Simulation summary

r2SCAN meta-GGA run on SrGdF5 (C2/c) finished: magnetization M = 0.00 Bohr magnetons per atom